Formula & Symmetry & Method & Remark & Result \\
\hline
rhombohedral RuFrF$_6$ & R$\bar{3}$, No. 148 & DFT-PBEsol & doubtful & cell volume V (hexagonal axes, 24 atoms) 456.7 Å³ \\
orthorhombic SnZn$_2$Zr$_2$ & Cmmm, No. 65 & DFT-HSE06 & - & cell volume V (Z = 2) 189.2 Å³ \\
tetragonal Sn$_2$CdY & P4/mmm, No. 123 & DFT-PBE & - & cell volume V 100.8 Å³; number of atoms in the cell 4; volume per atom 25.21 Å³ \\
orthorhombic Zn$_2$PN$_3$ & Cmc2$_1$, No. 36 & HSE06+D3 & - & cell volume V 245.3 Å³; number of atoms in the cell 24 \\
hexagonal Ti$_5$Si$_3$C & P6$_3$/mcm, No. 193 & DFT-r2SCAN & - & cell volume V (Z = 2) 247.9 Å³ \\
tetragonal SrAgF$_4$ & I4/mcm, No. 140 & DFT-r2SCAN & - & cell volume V 368.9 Å³; number of formula units Z 4; volume per atom 15.37 Å³ \\
hexagonal BiLiSr & P$\bar{6}$m2, No. 187 & HISS+SOC & - & cell volume V 90.74 Å³; number of formula units Z 1 \\
orthorhombic AuSr$_2$P & Cmcm, No. 63 & PET-MAD-S 1.6 (machine-learned potential) & - & cell volume V (16 atoms) 496.4 Å³ \\
cubic Cs$_{16}$TeF$_{15}$ & Fm$\bar{3}$m, No. 225 & DFT-r2SCAN & - & cell volume V 3389 Å³; number of atoms in the cell 128 \\
tetragonal NiRuW$_2$ & P4/mmm, No. 123 & DFT-HSE06 & - & cell volume V 55.01 Å³; number of formula units Z 1 \\
tetragonal ZnCd$_2$Te$_3$ & I$\bar{4}$m2, No. 119 & DFT-PBE & - & cell volume V 406.2 Å³; number of formula units Z 2 \\
TlInP2S6 & P21 & PET-MAD-S 1.6 (machine-learned potential) & - & cell volume V (20 atoms) 526.9 Å³ \\
orthorhombic Al$_5$Ga$_2$Ag & Fmmm, No. 69 & DFT-HSE06 & - & cell volume V (32 atoms) 536.5 Å³ \\
monoclinic HgAg$_2$SiSeS$_3$ & Pc, No. 7 & r2SCANh & - & cell volume V 370.4 Å³; number of formula units Z 2 \\
cubic Zn$_2$Mo$_3$N & P4$_1$32, No. 213 & r2SCANh & - & cell volume V (Z = 4) 308.2 Å³ \\
orthorhombic Al$_2$In$_3$B$_3$P$_8$ & P222, No. 16 & MS2 & - & cell volume V (Z = 1) 294.5 Å³ \\
cubic BiNiLa & F$\bar{4}$3m, No. 216 & HISS+SOC & - & cell volume V (12 atoms) 298.4 Å³ \\
orthorhombic TiNa$_3$F$_8$ & Cmcm, No. 63 & SevenNet-l3i5+D3(BJ) (machine-learned potential) & - & cell volume V 688.1 Å³; number of atoms in the cell 48 \\
orthorhombic ReWNb$_2$S$_8$ & Pmm2, No. 25 & r2SCAN+rVV10 & - & cell volume V 222.7 Å³; number of formula units Z 1; volume per atom 18.56 Å³ \\
orthorhombic Cd$_3$SeS$_2$ & Cmc2$_1$, No. 36 & DFT-r2SCAN & - & cell volume V (Z = 4) 636.0 Å³ \\
AuAlO2 & R-3m & DFT-r2SCAN & - & cell volume V (hexagonal axes) 133.6 Å³; number of formula units Z 3 \\
Ba & Im-3m & MACE-MPA-0 (machine-learned potential) & - & cell volume V 124.8 Å³; number of atoms in the cell 2 \\
hexagonal La2O3 & P-3m1 & DFT-r2SCAN & - & cell volume V 82.16 Å³; number of atoms in the cell 5 \\
Cs4RbZn3F12 & Im-3m & DFT-r2SCAN & - & cell volume V 686.0 Å³; number of formula units Z 2 \\